vdW-DF3-opt2 run on CuGeAsSe (R3m, #160) finished: volume per atom = 22.0 Å³/atom
BEEF-vdW run on Ca₆Cd₂N (Fm3̄m, #225), biaxial ε∥ = +1%, (111) plane finished: volume per atom = 30.0 Å³/atom